DFT results

CrSbSe3 (space group No. 11) by r²SCAN+rVV10 => vibrational entropy (50 K) 23.0 J/(mol K), vibrational entropy (100 K) 67.5 J/(mol K), vibrational entropy (200 K) 137.5 J/(mol K), vibrational entropy (298 K) 183.5 J/(mol K), vibrational entropy (600 K) 268.5 J/(mol K), vibrational entropy (1000 K) 332.0 J/(mol K)
SnCa5S6 (space group No. 12) by r²SCAN => vibrational entropy (50 K) 26 J/(mol K), vibrational entropy (100 K) 108 J/(mol K), vibrational entropy (200 K) 260 J/(mol K), vibrational entropy (298 K) 367 J/(mol K), vibrational entropy (600 K) 569 J/(mol K), vibrational entropy (1000 K) 720 J/(mol K)
TaNdNaKO5 (space group No. 129) by r²SCAN => vibrational entropy (50 K) 20.7 J/(mol K), vibrational entropy (100 K) 65.7 J/(mol K), vibrational entropy (200 K) 151.2 J/(mol K), vibrational entropy (298 K) 217.8 J/(mol K), vibrational entropy (600 K) 356.4 J/(mol K), vibrational entropy (1000 K) 467.1 J/(mol K)
RuNdBa2O6 (space group No. 12) by r²SCAN => vibrational entropy (50 K) 28 J/(mol K), vibrational entropy (100 K) 86 J/(mol K), vibrational entropy (200 K) 187 J/(mol K), vibrational entropy (298 K) 264 J/(mol K), vibrational entropy (600 K) 421 J/(mol K), vibrational entropy (1000 K) 545 J/(mol K)
SrBa3F8 (space group No. 139) by r²SCAN => vibrational entropy (50 K) 32 J/(mol K), vibrational entropy (100 K) 113 J/(mol K), vibrational entropy (200 K) 263 J/(mol K), vibrational entropy (298 K) 368 J/(mol K), vibrational entropy (600 K) 570 J/(mol K), vibrational entropy (1000 K) 721 J/(mol K)
PdK3H5 (space group No. 127) by r²SCAN => vibrational entropy (50 K) 33.3 J/(mol K), vibrational entropy (100 K) 84.6 J/(mol K), vibrational entropy (200 K) 158.4 J/(mol K), vibrational entropy (298 K) 211.5 J/(mol K), vibrational entropy (600 K) 327.6 J/(mol K), vibrational entropy (1000 K) 426.6 J/(mol K)
CdBaAsF (space group No. 129) by r²SCAN => vibrational entropy (50 K) 22.8 J/(mol K), vibrational entropy (100 K) 62.0 J/(mol K), vibrational entropy (200 K) 119.6 J/(mol K), vibrational entropy (298 K) 156.8 J/(mol K), vibrational entropy (600 K) 225.2 J/(mol K), vibrational entropy (1000 K) 275.6 J/(mol K)
HgMgS2 (space group No. 26) by r²SCAN => vibrational entropy (50 K) 26.8 J/(mol K), vibrational entropy (100 K) 55.6 J/(mol K), vibrational entropy (200 K) 103.6 J/(mol K), vibrational entropy (298 K) 138.4 J/(mol K), vibrational entropy (600 K) 204.8 J/(mol K), vibrational entropy (1000 K) 254.8 J/(mol K)